Simulation summary

Compound	Symmetry	Case	Theory	Result
CoxSc1−xPt3 (x = 0.75)	Pm-3m, No. 221	configurationally random alloy	r²SCAN	average Co–Pt nearest-neighbor distance 2.75 angstrom; average Sc–Pt nearest-neighbor distance 2.79 angstrom
Ni0.25Mg0.75MoO4	P2/c	random alloy	r²SCAN+U	average Ni–O nearest-neighbor distance 2.07 angstrom; average Mg–O nearest-neighbor distance 2.09 angstrom
Mo0.359W0.641S2	R3m	random alloy	r²SCAN+rVV10	average Mo–S nearest-neighbor distance 2.41 angstrom; average W–S nearest-neighbor distance 2.40 angstrom
Cu2Ge0.733Sn0.267Te3	Imm2, No. 44	configurationally random alloy	r²SCAN+rVV10	average Ge–Te nearest-neighbor distance 2.66 angstrom; average Sn–Te nearest-neighbor distance 2.80 angstrom
Mo(S1−xOx)2 (x = 0.064)	R3m, No. 160	configurationally random alloy	r²SCAN+rVV10	average Mo–S nearest-neighbor distance 2.40 angstrom; average Mo–O nearest-neighbor distance 2.06 angstrom
NbxTa1−xC (x = 0.233)	Fm-3m, No. 225	configurationally random alloy	r²SCAN	average Nb–C nearest-neighbor distance 2.25 angstrom; average Ta–C nearest-neighbor distance 2.23 angstrom
SrxCa1−xWO4 (x = 0.9)	I41/a, No. 88	configurationally random alloy	r²SCAN	average Sr–O nearest-neighbor distance 2.59 angstrom; average Ca–O nearest-neighbor distance 2.51 angstrom
HgxMg1−xS (x = 0.109)	F-43m, No. 216	configurationally random alloy	r²SCAN+rVV10	average Hg–S nearest-neighbor distance 2.55 angstrom; average Mg–S nearest-neighbor distance 2.44 angstrom
Cu0.25Ag0.75AlTe2	I-42d	random alloy	r²SCAN+rVV10	average Cu–Te nearest-neighbor distance 2.59 angstrom; average Ag–Te nearest-neighbor distance 2.77 angstrom
AuAlGa	Fm-3m, No. 225	configurationally random alloy	r²SCAN	average Au–Al nearest-neighbor distance 2.60 angstrom; average Au–Ga nearest-neighbor distance 2.63 angstrom
VxLu1−xB2 (x = 0.75)	P6/mmm, No. 191	configurationally random alloy	r²SCAN	average V–B nearest-neighbor distance 2.36 angstrom; average Lu–B nearest-neighbor distance 2.42 angstrom
YxZr1−xB2 (x = 0.25)	P6/mmm, No. 191	configurationally random alloy	r²SCAN	average Y–B nearest-neighbor distance 2.61 angstrom; average Zr–B nearest-neighbor distance 2.58 angstrom